DFT results

Task: estimate the GGA-PBEsol result for Ti2Os3Si (Cmmm).
Answer: unit-cell volume (12 atoms) 164.8 Å³

Task: estimate the GGA-PBEsol result for CoFeMn2V2Ti2 (P4mm).
Answer: unit cell volume 95.62 Å³ and number of atoms in the cell 8

Task: estimate the r²SCAN result for Nb4Pt (C2/m).
Answer: unit cell volume (10 atoms) 172.0 Å³

Q: What does r²SCAN+D3(BJ) give for Ta2WVS8 (Pmm2)?
A: The volume of the conventional unit cell (Z = 1) is 224.7 Å³.

Q: What does r²SCAN give for TiAl4O8 (C2/m)?
A: The unit cell volume (26 atoms) is 264.4 Å³.

Task: estimate the PET-OMat-S (machine-learned potential) result for CaCu4Sb12 (Im-3).
Answer: volume of the conventional unit cell (Z = 2) 867.5 Å³

Q: What does GGA-PBEsol give for InZr4GeN2 (P-6m2)?
A: The cell volume (8 atoms) is 130.0 Å³.

Task: estimate the r²SCAN-L result for PtTa (P4/mmm).
Answer: unit cell volume (2 atoms) 32.81 Å³

Q: What does SevenNet-0 (machine-learned potential) give for Ge7C (Pmm2) (remark: doubtful: it relaxed to a cell whose proportions differ from the given one's by over 8%)?
A: The cell volume (8 atoms) is 158.0 Å³.

Task: estimate the GFN1-xTB (tight binding) result for Al2GaP3 (P3m1).
Answer: unit cell volume (Z = 1) 130.6 Å³

Task: estimate the PBE+U result for VCu8O6 (P63cm).
Answer: unit cell volume 384.0 Å³ and number of atoms in the cell 30

Q: What does GGA-PBEsol give for In2Cu (Fm-3m)?
A: The unit cell volume (Z = 4) is 245.7 Å³.

Q: What does PET-OMat-S (machine-learned potential) give for BiSn2Au (P21/m)?
A: The unit cell volume is 210.2 Å³, the number of formula units Z is 2 and the volume per atom is 26.27 Å³.

Task: estimate the r²SCAN result for ErGeS (P4/nmm).
Answer: unit cell volume (6 atoms) 123.0 Å³ and volume per atom 20.49 Å³

Task: estimate the GGA-PBEsol result for NiCoB2 (Pmn21).
Answer: unit cell volume 61.61 Å³ and number of formula units Z 2

Q: What does PW91 give for Mg3ZnO4 (P4/mmm)?
A: The unit-cell volume is 78.83 Å³ and the number of formula units Z is 1.

Q: What does GGA-PBEsol give for HHgOF (Pmn21)?
A: The volume of the conventional unit cell is 98.91 Å³ and the number of formula units Z is 2.

Task: estimate the HSE result for Zn5CdSSe5 (Cm).
Answer: cell volume 564.3 Å³ and number of atoms in the cell 24

Q: What does GGA-PBEsol give for Pb2TeS (P4/mmm)?
A: The volume of the unit cell is 119.6 Å³ and the number of atoms in the cell is 4.

Q: What does r²SCAN give for Ho4OsZn3 (P4/mmm)?
A: The cell volume is 169.9 Å³ and the number of atoms in the cell is 8.

Q: What does PET-OMAD-S (machine-learned potential) give for BiSn2Cu6Sb (P-6m2)?
A: The unit-cell volume is 178.9 Å³ and the number of atoms in the cell is 10.

Q: What does GGA-PBEsol give for TiAl2SrO6 (I-42m)?
A: The unit cell volume is 197.1 Å³ and the number of atoms in the cell is 20.

Task: estimate the r²SCAN result for In4GaAs3N2 (Imm2).
Answer: unit cell volume 425.9 Å³ and number of formula units Z 2

Task: estimate the PET-OMat-S (machine-learned potential) result for Ti3Ni4 (I4/mmm).
Answer: conventional cell volume 183.5 Å³, number of formula units Z 2 and volume per atom 13.11 Å³

Task: estimate the HSE result for Th2B2O7 (P-1).
Answer: unit cell volume 479.2 Å³ and number of atoms in the cell 44

Task: estimate the GGA-PBEsol result for RuBaPF (P4/nmm).
Answer: conventional cell volume (Z = 2) 152.8 Å³

Q: What does r²SCAN give for V6FeIr (Pm-3)?
A: The cell volume is 103.2 Å³ and the number of atoms in the cell is 8.

Task: estimate the r²SCAN+U result for ZrRh15Ni8O32 (P1).
Answer: unit-cell volume (56 atoms) 620.5 Å³

Task: estimate the r²SCAN+rVV10 result for Mo2ZrSi6 (C222).
Answer: cell volume 256.6 Å³ and number of formula units Z 2

Task: estimate the PET-MAD-S 1.6 (machine-learned potential) result for RhSi (P21/c).
Answer: unit-cell volume (Z = 4) 106.0 Å³ and volume per atom 13.25 Å³

Q: What does vdW-DF-C09 give for Ta2GaGe (P63/mmc)?
A: The unit cell volume (Z = 2) is 142.8 Å³.

Task: estimate the GFN1-xTB (tight binding) result for Ga2AlP3 (P3m1).
Answer: unit cell volume (Z = 1) 132.7 Å³